First-principles data

| crystal | symmetry | theory | remark | result |
|---|---|---|---|---|
| Ba2Bi2S7 | Imma | GAM | - | volume of the conventional unit cell 1341 Å³; number of atoms in the cell 44; volume per atom 30.47 Å³ |
| Ag3PtCl6F2 | C2/m | r2SCAN | - | cell volume V 514.1 Å³; number of formula units Z 2 |
| InYO3 | P3m1 | MACE-MPA-0 (machine-learned potential) | - | conventional cell volume (Z = 1) 67.18 Å³ |
| Hf3InH | Pm-3m | PBE | - | conventional cell volume 88.05 Å³; number of formula units Z 1 |
| Y2AlH2 | I4/mmm | r2SCAN | - | unit cell volume (Z = 2) 166.2 Å³ |
| Zn2SnSiO6 | R3 | PBEsol | - | conventional cell volume (hexagonal axes) 305.6 Å³; number of formula units Z 3 |
| CdSb2O6 | P-31m | r²SCAN+rVV10 | - | volume of the unit cell (9 atoms) 114.2 Å³ |
| Cd4CBr4 | I4/mmm | LDA | - | unit cell volume (18 atoms) 357.1 Å³; volume per atom 19.84 Å³ |
| CaMg5Cu2 | Immm | HSEsol | - | unit-cell volume (16 atoms) 344.4 Å³ |
| HfAgGe | P-6m2 | PBEsol+SOC | - | unit cell volume 52.20 Å³; number of atoms in the cell 3 |
| ScInS2Cl2 | Pmmn | r2SCAN | - | unit-cell volume (Z = 2) 295.8 Å³; volume per atom 24.65 Å³ |
| Fe6PtNi | I4/mmm | EAM (force field) | - | cell volume V 186.5 Å³; number of formula units Z 2 |
| CuFe2V3O12 | P-1 | r²SCAN+U | - | unit cell volume (36 atoms) 465.8 Å³; volume per atom 12.94 Å³ |
| CrMoCN | P3m1 | PBE | doubtful | cell volume (4 atoms) 37.18 Å³ |
| Ni2VPO7 | Cm | HSE06 | - | unit cell volume (22 atoms) 244.0 Å³ |
| Cd31VSe32 | C2/m | r2SCAN | - | volume of the conventional unit cell (Z = 2) 2931 Å³ |
| NaMgP | P63mc | LDA | - | volume of the conventional unit cell 140.9 Å³; number of atoms in the cell 6 |
| K2WBr6 | Fm-3m | PET-OMat-S (machine-learned potential) | - | volume of the unit cell (Z = 4) 1207 Å³; volume per atom 33.54 Å³ |
| ZrB | Pnma | r2SCAN | - | conventional cell volume (8 atoms) 108.7 Å³ |
| BeZn4S3Te2 | R3m | PBEsol | - | cell volume (hexagonal axes) 646.3 Å³; number of formula units Z 3 |
| LiPr2RuO6 | P21/c | r2SCAN | - | unit-cell volume (20 atoms) 243.2 Å³ |
| Ti2CuAl | Pmmm | r2SCAN | - | conventional cell volume 120.0 Å³; number of formula units Z 2 |
| Sc4ZrNi5 | P4/mmm | SG4 | - | volume of the conventional unit cell (Z = 1) 155.0 Å³; volume per atom 15.50 Å³ |
| Cu2NBr | P-4m2 | PET-OMAD-S (machine-learned potential) | - | unit cell volume 62.99 Å³; number of formula units Z 1 |
| BaAu2SnS2Se2 | C2 | HSE06 | - | volume of the unit cell 460.7 Å³; number of formula units Z 2 |
| Hg7Be8SnTe16 | P-4 | r²SCAN+rVV10 | - | unit cell volume (Z = 1) 900.8 Å³ |
| La2NiTiO6 | P4/mmm | CHGNet 0.3.0 (machine-learned potential) | - | unit cell volume (Z = 1) 122.1 Å³ |
| Sc2CuSiN4 | P-6m2 | PET-OMAD-S (machine-learned potential) | - | volume of the unit cell 91.26 Å³; number of formula units Z 1; volume per atom 11.41 Å³ |
| ScRhTe | F-43m | PBEsol | - | unit cell volume (12 atoms) 243.0 Å³ |
| MoCoSi | F-43m | PBE | - | volume of the conventional unit cell 170.5 Å³; number of atoms in the cell 12 |
| MgZnI4 | I41/amd | PET-MAD-S 1.6 (machine-learned potential) | - | unit cell volume (24 atoms) 817.6 Å³ |
| LaCuIn4 | Cmcm | r2SCAN | - | volume of the conventional unit cell 570.0 Å³; number of formula units Z 4 |